Computed values

| Formula | Symmetry | System | Functional | Remark | Result |
|---|---|---|---|---|---|
| GaCdSbTe | R3m | p-type transport | HSE06 + spin-orbit coupling | - | highest power factor over relaxation time (with a coefficient of at least 100 microvolt per K, 300 K) 3.5 ×10¹⁰ W/(m K² s); highest power factor over relaxation time (with a coefficient of at least 100 microvolt per K, 600 K) 13 ×10¹⁰ W/(m K² s) |
| CaFe2O4-type strontium yttrate | - | p-type transport | HSE06 + spin-orbit coupling | - | highest power factor over relaxation time (300 K) 8.3 ×10¹⁰ W/(m K² s); highest power factor over relaxation time (600 K) 15 ×10¹⁰ W/(m K² s); highest power factor over relaxation time (900 K) 19 ×10¹⁰ W/(m K² s) |
| Ba2ZnSbN | P21/m | holes | HSE06 + spin-orbit coupling | - | highest power factor over relaxation time (300 K) 10 ×10¹⁰ W/(m K² s); highest power factor over relaxation time (600 K) 23 ×10¹⁰ W/(m K² s); highest power factor over relaxation time (900 K) 33 ×10¹⁰ W/(m K² s) |
| Ag2SiTe3 | Cmc21 | p-type transport | r²SCAN + spin-orbit coupling | The undoped crystal's own electrons and holes change the coefficient by 10 μV/K or more up to 10¹⁹ per cm³ at 900 K, and the second set's often at heavier doping and lower temperature too. Those values hang on the gap, and on giving electrons and holes the same relaxation time. r2SCAN usually makes a gap too narrow. HSE06 gives these bands a gap of 1.12 eV | highest power factor over relaxation time (with a coefficient of at least 100 microvolt per K, 300 K) 8.0 ×10¹⁰ W/(m K² s) |
| CdAlSbS | R3m | electrons | r²SCAN + spin-orbit coupling | The undoped crystal's own electrons and holes change the coefficient by 10 μV/K or more up to 10¹⁸ per cm³ at 900 K, and the second set's often at heavier doping and lower temperature too. Those values hang on the gap, and on giving electrons and holes the same relaxation time. r2SCAN usually makes a gap too narrow. HSE06 gives these bands a gap of 0.83 eV | highest power factor over relaxation time (300 K) 1.7 ×10¹⁰ W/(m K² s); highest power factor over relaxation time (600 K) 4.7 ×10¹⁰ W/(m K² s); highest power factor over relaxation time (900 K) 8.5 ×10¹⁰ W/(m K² s) |
| diamond-cubic Ge | Fd-3m | electrons | r²SCAN + spin-orbit coupling | The undoped crystal's own electrons and holes change the coefficient by 10 μV/K or more up to 10¹⁸ per cm³ at 600 K and up to 10¹⁹ at 900 K, and the second set's often at heavier doping and lower temperature too. Those values hang on the gap, and on giving electrons and holes the same relaxation time. r2SCAN usually makes a gap too narrow. HSE06 gives these bands a gap of 0.69 eV | highest power factor over relaxation time (with a coefficient of at least 100 microvolt per K, 600 K) 40 ×10¹⁰ W/(m K² s); highest power factor over relaxation time (with a coefficient of at least 100 microvolt per K, 900 K) 100 ×10¹⁰ W/(m K² s) |
| HfPbS3 | Pnma | electrons as charge carriers | r²SCAN + spin-orbit coupling | - | highest power factor over relaxation time (with a coefficient of at least 100 microvolt per K, 300 K) 14 ×10¹⁰ W/(m K² s) |
| Ta4Ag2O11 | R-3c | electrons as charge carriers | HSE06 + spin-orbit coupling | - | highest power factor over relaxation time (300 K) 17 ×10¹⁰ W/(m K² s) |
| Rb3Sc(OH)6 | R-3c | holes | HSE06 + spin-orbit coupling | The holes are so heavy that they may hop rather than move in bands, which the calculation assumes | highest power factor over relaxation time (300 K) 8.0 ×10¹⁰ W/(m K² s); highest power factor over relaxation time (600 K) 9.4 ×10¹⁰ W/(m K² s); highest power factor over relaxation time (900 K) 9.5 ×10¹⁰ W/(m K² s) |
| InYBa2O5 | Cmc21 | p-type transport | r²SCAN + spin-orbit coupling | The holes are so heavy that they may hop rather than move in bands, which the calculation assumes | highest power factor over relaxation time (300 K) 4.8 ×10¹⁰ W/(m K² s); highest power factor over relaxation time (600 K) 8.0 ×10¹⁰ W/(m K² s); highest power factor over relaxation time (900 K) 8.7 ×10¹⁰ W/(m K² s) |
| YScO3 (yttrium orthoscandate) | P63cm | p-type transport | r²SCAN + spin-orbit coupling | - | highest power factor over relaxation time (300 K) 14 ×10¹⁰ W/(m K² s); highest power factor over relaxation time (600 K) 20 ×10¹⁰ W/(m K² s) |
| GaScZn3BaO7 | P63mc | electrons as charge carriers | HSE06 + spin-orbit coupling | - | highest power factor over relaxation time (300 K) 2.5 ×10¹⁰ W/(m K² s); highest power factor over relaxation time (600 K) 6.6 ×10¹⁰ W/(m K² s); highest power factor over relaxation time (900 K) 12 ×10¹⁰ W/(m K² s) |
| AlGaCu2Se4 | I-4 | p-type transport | HSE06 + spin-orbit coupling | - | highest power factor over relaxation time (with a coefficient of at least 100 microvolt per K, 300 K) 8.8 ×10¹⁰ W/(m K² s) |
| Zn5Te4S | Imm2 | electrons as charge carriers | r²SCAN + spin-orbit coupling | - | highest power factor over relaxation time (300 K) 3.7 ×10¹⁰ W/(m K² s); highest power factor over relaxation time (600 K) 10 ×10¹⁰ W/(m K² s); highest power factor over relaxation time (900 K) 18 ×10¹⁰ W/(m K² s) |
| Hg3Bi2S2Cl8 | C2/m | p-type transport | r²SCAN + spin-orbit coupling | - | highest power factor over relaxation time (300 K) 11 ×10¹⁰ W/(m K² s); highest power factor over relaxation time (600 K) 12 ×10¹⁰ W/(m K² s); highest power factor over relaxation time (900 K) 13 ×10¹⁰ W/(m K² s) |
| Ba2H3Br | P-3m1 | p-type transport | r²SCAN + spin-orbit coupling | - | highest power factor over relaxation time (300 K) 7.2 ×10¹⁰ W/(m K² s); highest power factor over relaxation time (600 K) 14 ×10¹⁰ W/(m K² s); highest power factor over relaxation time (900 K) 20 ×10¹⁰ W/(m K² s) |
| BiSbTe3 | P2/m | electrons as charge carriers | r²SCAN + spin-orbit coupling | The undoped crystal's own electrons and holes change the coefficient by 10 μV/K or more up to 10¹⁹ per cm³ at 300 K, up to 10¹⁹ at 600 K and up to 10²⁰ at 900 K, and the second set's often at heavier doping and lower temperature too. Those values, of which some even have their sign reversed, hang on the gap, and on giving electrons and holes the same relaxation time. r2SCAN usually makes a gap too narrow. HSE06 gives these bands a gap of 0.12 eV | highest power factor over relaxation time (with a coefficient of at least 100 microvolt per K, 600 K) 9.8 ×10¹⁰ W/(m K² s) |
| PbGe(PO4)2 | C2/c | holes | r²SCAN + spin-orbit coupling | - | highest power factor over relaxation time (300 K) 6.1 ×10¹⁰ W/(m K² s); highest power factor over relaxation time (600 K) 11 ×10¹⁰ W/(m K² s); highest power factor over relaxation time (900 K) 14 ×10¹⁰ W/(m K² s) |
| PdNi3TiZrHfAs4 | Pm | p-type transport | r²SCAN + spin-orbit coupling | The undoped crystal's own electrons and holes change the coefficient by 10 μV/K or more up to 10²⁰ per cm³ at 300 K, up to 10²¹ at 600 K and up to 10²¹ at 900 K, and the second set's often at heavier doping and lower temperature too. Those values, of which some even have their sign reversed, hang on the overlap, and on giving electrons and holes the same relaxation time. r2SCAN can close a real gap. HSE06 gives these bands no gap | highest power factor over relaxation time (300 K) 3.9 ×10¹⁰ W/(m K² s); highest power factor over relaxation time (600 K) 3.7 ×10¹⁰ W/(m K² s); highest power factor over relaxation time (900 K) 1.5 ×10¹⁰ W/(m K² s) |
| SrSiTeO6 | P312 | holes | r²SCAN + spin-orbit coupling | The holes are so heavy that they may hop rather than move in bands, which the calculation assumes | highest power factor over relaxation time (300 K) 18 ×10¹⁰ W/(m K² s); highest power factor over relaxation time (600 K) 18 ×10¹⁰ W/(m K² s); highest power factor over relaxation time (900 K) 17 ×10¹⁰ W/(m K² s) |
| TaBa3NaO6 | R-3c | electrons as charge carriers | r²SCAN + spin-orbit coupling | - | highest power factor over relaxation time (300 K) 14 ×10¹⁰ W/(m K² s); highest power factor over relaxation time (600 K) 27 ×10¹⁰ W/(m K² s); highest power factor over relaxation time (900 K) 32 ×10¹⁰ W/(m K² s) |
| Sn2CaO5 | Cmcm | p-type transport | HSE06 + spin-orbit coupling | - | highest power factor over relaxation time (300 K) 16 ×10¹⁰ W/(m K² s) |
| CsB9H14 (cesium tetradecahydrononaborate) | P-1 | p-type transport | r²SCAN + spin-orbit coupling | The holes are so heavy that they may hop rather than move in bands, which the calculation assumes | highest power factor over relaxation time (300 K) 5.6 ×10¹⁰ W/(m K² s); highest power factor over relaxation time (600 K) 4.8 ×10¹⁰ W/(m K² s); highest power factor over relaxation time (900 K) 3.8 ×10¹⁰ W/(m K² s) |
| CdHgMg2S4 | I-42m | p-type transport | r²SCAN + spin-orbit coupling | - | highest power factor over relaxation time (300 K) 15 ×10¹⁰ W/(m K² s); highest power factor over relaxation time (600 K) 45 ×10¹⁰ W/(m K² s); highest power factor over relaxation time (900 K) 66 ×10¹⁰ W/(m K² s) |